{"compound": "orthorhombic Cs₂WS₄ (cesium tungsten sulfide)", "space_group": "Pnma", "system": "at T = 300 K", "method": "r²SCAN+rVV10", "median free path (heat carriers) [nm]": 11, "median speed (heat carriers) [km/s]": 1.4, "median lifetime (heat carriers) [ps]": 7.0}
{"compound": "AgCd₂GaS₄(010) [Pmn2₁] grown on cadmium sulfide (10-10) [P6₃mc]", "method": "r²SCAN+rVV10", "work of separation [J/m²]": 1.03, "shortest distance across [Å]": 2.53, "interface dipole [eV]": 0.12}